GW (G₀W₀@PBE) run on ordered Hf0.75Zr0.25O2 (space group #115), (110)-plane biaxial strain: -2% finished: theoretical lowest direct band-gap energy E_dir = 5.934 eV
r²SCAN run on TiVO3 (space group #148), Co_Ti, 1-in-8 replacement finished: total spin moment ms of the cell = 3 μ_B, max. atomic spin moment ms = 2.236 μ_B
r2SCAN+rVV10 with HSE06 band edges run on vertical PtS2/PtTeSe heterostructure of monolayers finished: conduction band discontinuity ΔEc (positive if higher in PtS2) = 0.239 eV
r²SCAN run on TiIn2Ge (space group #14) finished: volume = 21.5 Å3/atom
GGA-PBEsol run on ilmenite-type ZnGeO3, (11-20)-plane biaxial strain: +1.5% finished: εs = 16.5
GGA-PBEsol run on Al3PSb2 (space group #119), (110)-plane biaxial strain: -0.5% (remark: without LO-TO splitting) finished: highest-frequency Γ mode without LO–TO splitting = 381 cm^-1
PET-MAD-S 1.6+D3(BJ) (machine-learned potential) run on I4Br3F (space group #44) finished: incompressibility = 9 GPa
HSE run on Hg2Cd4S3Se3 (space group #156) finished: heat of formation = -0.60 eV/atom
r2SCAN+rVV10 with HSE06 band edges run on sulvanite-type Cu3TaTe4, Ta_i, under the most favorable growth conditions for the defect finished: defect formation energy E^f for a mid-gap Fermi level = 2.62 eV
r²SCAN run on Mg5MnS6 (space group #12) finished: C11 = 156 GPa, C12 = 44.0 GPa, C13 = 42.3 GPa, C22 = 156 GPa, C23 = 42.3 GPa, C33 = 158 GPa
r²SCAN run on Co5AlSi2 (space group #166), (01-18) slab finished: surface energy = 2.00 J/m²
HSE run on ordered Si0.5Sn0.5 (space group #187), at a pressure of 1 GPa finished: a-axis length = 4.205 Å, length of lattice vector c = 6.944 Å, ρ = 4.584 g/cm^3, mean nearest-neighbour distance = 2.471 Å, shortest bond length from Si to its first coordination sphere = 2.358 Å, first-shell Si bond distance (max.) = 2.584 Å